| crystal | space group | case | functional | remark | result | experiment |
|---|---|---|---|---|---|---|
| SbCNS$_3$F$_6$ | P-1 | - | r²SCAN+rVV10 | - | n(Sb 5s) per atom summed over filled states 0.6; centre of gravity of the occupied Sb 5s states with respect to the top of the valence band -9.58 eV; n(Sb 5p) per atom summed over filled states 0.8; centre of gravity of the occupied Sb 5p states with respect to the top of the valence band -6.42 eV; n(C 2p) per atom summed over filled states 2.1; centre of gravity of the occupied C 2p states with respect to the top of the valence band -6.57 eV | - |
| Ca$_2$Ba$_2$P$_2$Se | I4/mmm | - | HSE06 with spin–orbit coupling | - | conductivity-to-relaxation-time ratio (undoped, a direction, 600 K) 0.00043 ×10¹⁸ per Ω m s; conductivity-to-relaxation-time ratio (undoped, a direction, 900 K) 0.019 ×10¹⁸ per Ω m s; intrinsic c-axis conductivity normalised by the relaxation time τ at 600 K 0.00036 ×10¹⁸ per Ω m s; intrinsic c-axis conductivity normalised by the relaxation time τ at 900 K 0.012 ×10¹⁸ per Ω m s | - |
| PbSn$_2$Ca$_3$Te$_6$ | C2/m | (001) biaxial strain, ε = +1% | r2SCAN | without LO-TO splitting | highest Γ-point phonon frequency 161 cm-1 | - |
| Pt$_3$Rb$_4$S$_5$ | P6$_3$/mcm | temperature: 300 | r2SCAN | - | κ$_L$ along c at 300 K (r2SCAN-BTE) 0.46 W m-1 K-1 | - |
| Al$_3$ZnGeN$_5$ | P1 | - | r2SCAN | - | mass density 4.45 g/cm^3; E$_{compound}$ − E$_{competing}$ phases 5 meV per atom; crystal binding energy relative to isolated atoms 5.11 eV per atom | - |
| Nb$_2$RaK$_2$O$_7$ | I4/mmm | - | HSE06 | - | theoretical band gap 2.7 eV | - |
| CeLiTeSe | R3m | - | HSE06 | - | theoretical band gap 2.1 eV | - |
| CuPt2Se4 | P2/m | - | r²SCAN+rVV10 | - | mass density 8.96 g/cm^3; E$_{compound}$ − E$_{competing}$ phases 18 meV per atom; crystal binding energy relative to isolated atoms 4.25 eV per atom | - |
| delafossite copper gallium oxide | - | - | r2SCAN | - | magnitude of the Ga quadrupole coupling constant 12.1 MHz; highest nuclear quadrupole resonance frequency of gallium 6.04 MHz; principal EFG component V$_{zz}$ at the O site 2.01 ×10²¹ V/m²; EFG asymmetry parameter η at the O site 0.00; magnitude of the O quadrupole coupling constant 1.24 MHz; highest nuclear quadrupole resonance frequency of oxygen 0.373 MHz | - |
| Pd$_3$MoHf$_4$ | P4/mmm | - | r2SCAN | - | principal EFG component V$_{zz}$ at the Mo site 11.7 ×10²¹ V/m²; EFG asymmetry parameter η at the Mo site 0.00; magnitude of the Mo quadrupole coupling constant 6.21 MHz; highest nuclear quadrupole resonance frequency of molybdenum 1.86 MHz | - |
| InSc$_2$ | P-62m | - | r2SCAN | - | reflectance (λ = 450 nm) 45 %; reflectance (λ = 550 nm) 49 %; reflectance (λ = 633 nm) 54 %; reflectance (λ = 650 nm) 55 % | - |
| Nb$_3$SI$_7$ | P2$_1$/c | - | r²SCAN+rVV10 | - | theoretical band gap 0.8 eV | - |
| CuSmBaS$_3$ | Cmcm | - | r2SCAN | - | nearest-neighbour Cu–S distance 2.33 angstrom; nearest-neighbour Sm–S distance 2.76 angstrom; nearest-neighbour Ba–S distance 3.15 angstrom | - |
| BiSbSe4 | P1 | - | r²SCAN+rVV10 | - | mass density 6.28 g/cm^3; E$_{compound}$ − E$_{competing}$ phases 36 meV per atom; crystal binding energy relative to isolated atoms 2.96 eV per atom | - |
| Cd(0001) on RuB2(110) (ruthenium diboride structure) | - | - | r²SCAN+rVV10 | - | W$_{sep}$ 1.74 J m⁻²; min(W$_{sep}$, 2γ_metal) 0.92 J m⁻²; contact angle 0 °; interlayer distance at the interface 2.19 angstrom | - |
| PtNbGe | Pnma | (001) facet, 3.7 Å thick layer | TM | - | DOS within ~0.2 eV of E$_F$ 0.783 states/eV per atom | - |
| calcium molybdate | P4/nbm | - | PBEsol | - | lowest photon energy hν with α ≥ 10 μm⁻¹ 3.691 eV; reflectance R at λ = 589 nm 17.66 %; n at 589 nm 2.450; optical extinction coefficient at a wavelength of 589 nm 0.000; n at 193 nm 2.417 | CaMoO4 (powellite, I41/a): refractive index = 1.97 (at 589 nm, anisotropic crystal) |
| InAu$_2$Ca | Fm-3m | - | r2SCAN | - | bulk elastic modulus 72 GPa | - |
| P-3m1 ZrS2(0001) on Fm-3m SnTe(100) | - | - | r²SCAN+rVV10 with HSE06 band edges | - | ΔE$_v$ (ZrS$_2$ relative to SnTe) -1.76 eV; ΔE$_c$ (ZrS$_2$ relative to SnTe) -0.340 eV | - |
| B20 MnSi | P213 | - | r²SCAN+D3 | - | total magnetic moment per atom 1.0 Bohr magnetons per atom | saturation moment per atom = 0.2 μB (magnetization measurement) |
| MnNiP2 | Pmc21 | - | r2SCAN | - | average Bader charge of Mn 0.72 e; average Bader charge of Ni 0.23 e; average Bader charge of P -0.47 e | - |
| ZrTa2Nb3 | P4/mmm | - | r2SCAN | - | modulus of elasticity in shear 38.2 GPa; Young's modulus (Y) 106 GPa; lateral contraction ratio ν 0.39; mass density 10.8 g/cm^3; bulk modulus B 155 GPa; A^U 0.28 | - |
| Cd2HgS3 | Cmc21 | - | HSE06 | - | theoretical E$_g$ (direct) 1.620 eV | - |
| CdI2-type SiS2 | P-3m1 | sheet, 3 layers | r²SCAN+D3(BJ) | - | energy of cleavage 0.3 J m⁻² | - |
| IrNiB | F-43m | - | r2SCAN | - | reflectance (λ = 450 nm) 52 %; reflectance (λ = 550 nm) 67 %; reflectance (λ = 633 nm) 68 %; reflectance (λ = 650 nm) 67 % | - |
| V7O12 | R3c | - | r²SCAN+U | - | mass density 4.57 g/cm^3; E$_{compound}$ − E$_{competing}$ phases 63 meV per atom | - |
| Au3TaTe4 | P-42m | +2% biaxial strain in the (001) plane, other dimensions held | r2SCAN | - | theoretical band gap 0.0 eV | - |
| In$_3$AgRh$_2$Mg$_3$ | P-62m | - | r2SCAN | - | product of resistivity and electron mean free path along the least favourable axis 17.1 ×10⁻¹⁶ Ω m² | - |
| TaFeBiO$_6$ | P4$_2$nm | - | r²SCAN+U | - | average Bader charge of Bi 2.27 e; average Bader charge of Fe 1.99 e; average Bader charge of Ta 3.01 e; average Bader charge of O -1.21 e | - |
| ordered Hf$_{0.875}$Zr$_{0.125}$O$_2$ | P1 | 300 K | r2SCAN | - | κ$_{ph}$ 9.1 W m-1 K-1; isotopically pure lattice thermal conductivity 9.1 W m-1 K-1; lattice thermal conductivity at a grain size of 100 nm 5.6 W m-1 K-1; phonon thermal diffusivity 3.2 mm²/s; volumetric specific heat at constant volume 2.81 MJ/(m³ K); heat-capacity-weighted relative anharmonic linewidth (% of phonon frequency) 1.7 | - |
| Y$_2$TeS$_2$ | Immm | electron transport | r²SCAN with spin–orbit coupling | - | maximum PF/τ at 300 K 15 ×10¹⁰ W/(m K² s); maximum PF/τ at 600 K 43 ×10¹⁰ W/(m K² s); maximum PF/τ at 900 K 70 ×10¹⁰ W/(m K² s) | - |
| In3Al3NP5 | P3m1 | at 3 GPa | GFN1-xTB (tight binding) | - | atomic volume 21 Å³ per atom | - |